{"formula": "Pb3ZnNb2O9", "sg": "Cm", "xc": "G0W0 from r2SCAN (with r2SCAN's spin-orbit coupling added)", "calculated minimum direct band gap (G0W0+SOC) [eV]": 3.98, "calculated offset of the smallest direct gap above the band gap in G0W0 with SOC [eV]": 0.23}